First-principles data

formula; space group; case; functional; remark; electron band mass [m_0]
Ge1 S3 Si1; P2₁/c; -; r2SCAN+rVV10; -; 0.62
Cs1 O8 S2 Tc1; P3̄; -; DFT (r2SCAN); -; 11.00
Cu1 Na1 Sc2 Se4; Cmcm; -; DFT (r2SCAN); -; 0.90
As2 Be1; C2/c; +1.6% (001) biaxial strain; DFT (PBEsol); doubtful: the gap is so narrow that the bands may be inverted; 0.09
Mg2 O6 Ti1 Zr1; R3; m/n superlattice, m = 1, n = 1; hybrid DFT (HSE06); -; 2.07
C₁₂H₉Cl₄N₂O₂; P1̄; -; r2SCAN+rVV10; -; 10.00
In2 S3; R3̄c; under +1.8% shear between [112̄0] and [11̄00]; DFT (PBEsol); -; 0.07
C₁₃H₁₄Br₂Ti; C2/c; -; r2SCAN+rVV10; -; 10.00
C₃H₃BrN₂O₃; P2₁/m; -; rVV10; -; 4.12
MgAs2P2; P21/c; -; BEEF-vdW; doubtful: the gap is so narrow that the bands may be inverted; 0.38
SrGe2Br3Cl3; Cm; -; DFT (LDA); doubtful; 0.72
Cr1 Mo1 O6 Sr2; P2₁/c; -; r2SCAN+U; -; 0.79
Ce3 Dy1 K4 S8; R3̄m; -; r2SCAN+rVV10; -; 1.10
Mg1 Mn3 O8 Zn2; P1; -; r2SCAN+U; -; 3.40
Ca1 Se4 Y2; Imma; -; HSEsol+SOC; -; 0.39
K4AtO5; I4; -; DFT (r2SCAN); -; 5.50
C5H9NS2; P-1; -; r2SCAN+rVV10; -; 1.90
As1 Cs2 Eu2 Sb1; P4mm; -; PBEsol+D3(BJ)+U+SOC; doubtful; 1.25
F3 K2 Nb1 O2; Pnma; -; DFT (r2SCAN); -; 1.50
KLiBe2Sb2; P-3m1; -; DFT (PBEsol); -; 0.40
Ag3 As2 O8 Sc1; C2/m; +0.8% (100) biaxial strain; MS2; -; 0.37
F14 K5 V3; Cccm; -; r2SCAN+U; -; 50.00
Cd1 Li2 S2 Se2 Si1; C2; -; DFT (LDA); -; 0.21
BaBi2Se4; Cmcm; -; r2SCAN+rVV10; -; 0.23